{"formula": "anti-CdCl2-type Cs2O", "sg": "R-3m", "xc": "r2SCAN+rVV10", "cell volume (hexagonal axes, Z = 3) [Å³]": 287.1}
{"formula": "Ag7F31Te6", "sg": "P1, No. 1", "xc": "r2SCAN", "unit cell volume (44 atoms) [Å³]": 652.1}
{"formula": "zinc blende hafnium carbide", "sg": "F-43m, No. 216", "xc": "PET-OMat-S+D3(BJ) (machine-learned potential)", "volume of the unit cell [Å³]": 125.2, "number of formula units Z": 4}
{"formula": "Al8Hf3Ir4", "sg": "Fm-3m, No. 225", "xc": "r2SCAN", "cell volume V (120 atoms) [Å³]": 1868, "volume per atom [Å³]": 15.57}
{"formula": "Al2CoPt2RuTi2", "sg": "C222, No. 21", "xc": "HSE06", "volume of the conventional unit cell (Z = 2) [Å³]": 226.4}
{"formula": "BaLaNi2Sb2", "sg": "P-3m1", "xc": "PBEsol", "cell volume (Z = 1) [Å³]": 149.9, "volume per atom [Å³]": 24.99}
{"formula": "HfLa2O4", "sg": "P6_3/mmc, No. 194", "xc": "r2SCAN", "volume of the conventional unit cell (Z = 2) [Å³]": 223.2}
{"formula": "MoW5", "sg": "C2/m, No. 12", "xc": "PET-OMat-S (machine-learned potential)", "unit-cell volume [Å³]": 193.3, "number of formula units Z": 2}
{"formula": "Ag12Au3In", "sg": "Fmm2, No. 42", "xc": "r2SCAN", "cell volume V (Z = 4) [Å³]": 1125}
{"formula": "Au4Si", "sg": "C222_1, No. 20", "xc": "PBEsol", "conventional cell volume [Å³]": 357.1, "number of formula units Z": 4}
{"formula": "silver sulfide", "sg": "P4_32_12, No. 96", "xc": "PBEsol", "cell volume V [Å³]": 230.1, "number of atoms in the cell": 12}
{"formula": "wurtzite mercury telluride", "xc": "Stillinger-Weber (force field)", "unit cell volume [Å³]": 135.0, "number of atoms in the cell": 4}
{"formula": "CaMg6N6Sr2", "sg": "P-31m, No. 162", "xc": "r2SCAN", "unit cell volume [Å³]": 209.1, "number of atoms in the cell": 15, "volume per atom [Å³]": 13.94}
{"formula": "tungsten carbide", "sg": "Cmcm, No. 63", "xc": "PBEsol", "cell volume [Å³]": 87.83, "number of formula units Z": 4}
{"formula": "Hf2N2O", "sg": "C2/c, No. 15", "xc": "PBEsol", "cell volume [Å³]": 244.6, "number of atoms in the cell": 20}
{"formula": "Zr4Se3Te5", "sg": "Cm", "xc": "r2SCAN+rVV10", "cell volume (24 atoms) [Å³]": 713.1, "volume per atom [Å³]": 29.71}
{"formula": "La3GaOS5", "sg": "Pnma", "xc": "r2SCAN", "cell volume (Z = 4) [Å³]": 880.4}
{"formula": "Hg6S5Te", "sg": "P3m1, No. 156", "xc": "r2SCAN", "unit cell volume [Å³]": 330.2, "number of atoms in the cell": 12, "volume per atom [Å³]": 27.51}
{"formula": "dimorphite (tetraarsenic trisulfide)", "xc": "SCAN", "volume of the unit cell [Å³]": 789.6, "number of atoms in the cell": 28}
{"formula": "Cu4GeSe6SiTe2Zn2", "sg": "Pm, No. 6", "xc": "PBEsol", "conventional cell volume [Å³]": 358.3, "number of atoms in the cell": 16}
{"formula": "Fe4Sn3", "sg": "I4/mmm", "xc": "r2SCAN+rVV10", "cell volume V [Å³]": 240.6, "number of formula units Z": 2, "volume per atom [Å³]": 17.19}
{"formula": "LiPaSe3Tl", "sg": "P2_1/m, No. 11", "xc": "r2SCAN+rVV10", "volume of the unit cell (Z = 2) [Å³]": 340.6}
{"formula": "Cd3HgS2Se2", "sg": "Cm", "xc": "Stillinger-Weber (force field)", "conventional cell volume [Å³]": 421.3, "number of formula units Z": 2}
{"formula": "FeGe2Sc", "sg": "Pbam, No. 55", "xc": "r2SCAN", "unit-cell volume (48 atoms) [Å³]": 753.6}